Computed values

Within PBE+D3, ZrCl3 (P63/mcm) is found to have a volume of the conventional unit cell (Z = 2) of 210.1 Å³.
bcc Nb was studied in DFT (PBEsol), where its volume of the conventional unit cell (2 atoms) equals 34.92 Å³ and its volume per atom equals 17.46 Å³.